CrNi4 (I4/m) was studied in DFT-HSE06, where its cell volume (Z = 2) equals 104.3 Å³ and its volume per atom equals 10.43 Å³. HfB (hafnium monoboride) (Cmcm) was studied in DFT-r2SCAN, where its conventional cell volume (8 atoms) equals 103.3 Å³. Mo2RuCu (Cmmm) was studied in DFT-HSE06, where its unit-cell volume (Z = 2) equals 111.4 Å³. FrNa2AsS4 (I-42m) was studied in DFT-HSE06, where its unit-cell volume (16 atoms) equals 471.1 Å³ and its volume per atom equals 29.45 Å³.